DFT results

hybrid DFT (HSE06) gives Al₂B₂CaO₇ in No. 155 (at a pressure of 2 GPa) a calculated band gap of 6.57 eV.
hybrid DFT (HSE06) gives La₂O₆PbSn in No. 146 a calculated band gap of 3.80 eV.